CuNaSe [P4/nmm]
functional: GW (G0W0 from r2SCAN)
quasiparticle weight at the valence band maximum: 0.70
quasiparticle residue at the bottom of the conduction band: 0.77

Cu2MgSiSe3S [Cm]
functional: GW (G0W0 from r2SCAN)
quasiparticle weight at the valence band maximum: 0.72
quasiparticle residue at the bottom of the conduction band: 0.79

V2WO6 [P42/mnm]
functional: GW (G0W0 from r2SCAN)
quasiparticle weight at the valence band maximum: 0.62
quasiparticle residue at the bottom of the conduction band: 0.65

BaCuScTe3 [Cmcm]
functional: GW (G0W0 from r2SCAN)
quasiparticle weight at the valence band maximum: 0.75
quasiparticle residue at the bottom of the conduction band: 0.74

lanthanum oxyiodide (LaOI) [P4/nmm]
functional: GW (G0W0 from r2SCAN)
quasiparticle weight at the valence band maximum: 0.80

ThSe2 [Pnma]
functional: GW (G0W0 from r2SCAN)
quasiparticle weight at the valence band maximum: 0.78
quasiparticle residue at the bottom of the conduction band: 0.79

chalcopyrite copper gallium telluride [I-42d]
functional: GW (G0W0 from r2SCAN)
quasiparticle weight at the valence band maximum: 0.73
quasiparticle residue at the bottom of the conduction band: 0.77